Simulation summary

GGA-PBEsol predicts that VMo (Pm-3m) has a unit cell volume (2 atoms) of 28.00 Å³.